Calculated properties

r2SCAN+U predicts that rhombohedral BaCo2O8P2 (R-3) (300 K) has a v_median of heat carriers along the axis of largest κ of 2.3 km s⁻¹ and a median heat-carrier lifetime in the most thermally conductive direction of 5.4 ps.
r2SCAN+U+rVV10 gives O1-NiO2 (P-3m1) (300 K) a v_median of heat carriers along the axis of largest κ of 4.5 km s⁻¹ and a median heat-carrier lifetime in the most thermally conductive direction of 27 ps.
r2SCAN+rVV10 predicts that I-Cu2Se4W (300 K) has a v_median of heat carriers along the axis of largest κ of 1.3 km s⁻¹ and a median heat-carrier lifetime in the most thermally conductive direction of 22 ps.
r2SCAN+rVV10 gives monoclinic AgS2 (C2/m) (300 K) a v_median of heat carriers along the axis of largest κ of 1.7 km s⁻¹ and a median heat-carrier lifetime in the most thermally conductive direction of 9.7 ps.
r2SCAN meta-GGA predicts that D022 TiAl3 (I4/mmm) (at 600 K) has a v_median of heat carriers along the axis of largest κ of 2.8 km s⁻¹ and a median heat-carrier lifetime in the most thermally conductive direction of 4.0 ps.
r2SCAN meta-GGA predicts that CuV3O8 (P-1) (at 300 K) has a v_median of heat carriers along the axis of largest κ of 2.5 km s⁻¹ and a median heat-carrier lifetime in the most thermally conductive direction of 10 ps.
r2SCAN meta-GGA predicts that orthorhombic BaO3Sn2 (Cmcm) (300 K) has a v_median of heat carriers along the axis of largest κ of 1.7 km s⁻¹ and a median heat-carrier lifetime in the most thermally conductive direction of 3.8 ps.
r2SCAN meta-GGA gives rhombohedral BaCO3 (R3m) (300 K) a median heat-carrier speed of 2.3 km s⁻¹.
r2SCAN+rVV10 gives orthorhombic Ba6S4Te (Cmcm) (300 K) a v_median of heat carriers along the axis of largest κ of 1.2 km s⁻¹ and a median heat-carrier lifetime in the most thermally conductive direction of 16 ps.
r2SCAN meta-GGA gives tetragonal O4Rb2U (I4/mmm) (300 K) a v_median of heat carriers along the axis of largest κ of 2.0 km s⁻¹ and a median heat-carrier lifetime in the most thermally conductive direction of 4.1 ps.
r2SCAN+rVV10 gives trigonal Te (P3121) (at 600 K) a v_median of heat carriers along the axis of largest κ of 1.4 km s⁻¹ and a median heat-carrier lifetime in the most thermally conductive direction of 8.0 ps.
r2SCAN meta-GGA predicts that monoclinic BFKO4P (Cc) (600 K) has a v_median of heat carriers along the axis of smallest κ of 2.0 km s⁻¹ and a median τ of heat-carrying phonons along the direction of lowest κ of 1.7 ps.
r2SCAN meta-GGA gives RbGaCr2O8 (C2/m) (at 300 K) a v_median of heat carriers along the axis of smallest κ of 1.5 km s⁻¹.
r2SCAN meta-GGA predicts that Sr2Bi2O2Se3 (C2/m) (at 600 K) has a v_median of heat carriers along the axis of smallest κ of 1.1 km s⁻¹ and a median τ of heat-carrying phonons along the direction of lowest κ of 4.6 ps.
r2SCAN+U gives MnSiO3 (P21/c) (at 600 K) a v_median of heat carriers along the axis of largest κ of 2.4 km s⁻¹ and a median heat-carrier lifetime in the most thermally conductive direction of 0.77 ps.
r2SCAN meta-GGA predicts that tetragonal Bi2ClO4Yb (P4/mmm) (300 K) has a v_median of heat carriers along the axis of largest κ of 2.0 km s⁻¹ and a median heat-carrier lifetime in the most thermally conductive direction of 12 ps.
r2SCAN meta-GGA gives orthorhombic S2Ta3 (Aem2) (300 K) a v_median of heat carriers along the axis of smallest κ of 1.7 km s⁻¹ and a median τ of heat-carrying phonons along the direction of lowest κ of 59 ps.
r2SCAN+rVV10 predicts that USb2O6 (C2/m) (at 600 K) has a v_median of heat carriers along the axis of smallest κ of 1.4 km s⁻¹ and a median τ of heat-carrying phonons along the direction of lowest κ of 9.9 ps.
r2SCAN+U predicts that V2O3F (Amm2) (at 300 K) has a v_median of heat carriers along the axis of smallest κ of 2.5 km s⁻¹ and a median τ of heat-carrying phonons along the direction of lowest κ of 6.1 ps.
r2SCAN meta-GGA predicts that monoclinic Ba3N7P3 (P2/c) (300 K) has a v_median of heat carriers along the axis of largest κ of 2.4 km s⁻¹ and a median heat-carrier lifetime in the most thermally conductive direction of 28 ps.
r2SCAN meta-GGA predicts that trigonal AlIO6Pb (P312) (300 K) has a v_median of heat carriers along the axis of smallest κ of 1.9 km s⁻¹ and a median τ of heat-carrying phonons along the direction of lowest κ of 13 ps.
r2SCAN+rVV10 gives monoclinic S3Ta (P21/m) (600 K) a v_median of heat carriers along the axis of largest κ of 2.5 km s⁻¹ and a median heat-carrier lifetime in the most thermally conductive direction of 13 ps.
r2SCAN meta-GGA gives trigonal BaGeO6Te (P312) (600 K) a v_median of heat carriers along the axis of largest κ of 2.2 km s⁻¹ and a median heat-carrier lifetime in the most thermally conductive direction of 4.2 ps.
r2SCAN meta-GGA gives jeppeite (K2O13Ti6) (C2/m) (300 K) a v_median of heat carriers along the axis of smallest κ of 2.4 km s⁻¹ and a median τ of heat-carrying phonons along the direction of lowest κ of 8.3 ps.
r2SCAN meta-GGA gives Ag2O3 (Fdd2) (at 600 K) a v_median of heat carriers along the axis of largest κ of 2.0 km s⁻¹ and a median heat-carrier lifetime in the most thermally conductive direction of 12 ps.
r2SCAN meta-GGA predicts that orthorhombic CuKO4P (Cmce) (300 K) has a v_median of heat carriers along the axis of largest κ of 2.4 km s⁻¹ and a median heat-carrier lifetime in the most thermally conductive direction of 5.3 ps.
r2SCAN meta-GGA gives monoclinic B2LaLiO6Rb2 (P21/c) (300 K) a median heat-carrier speed of 2.0 km s⁻¹.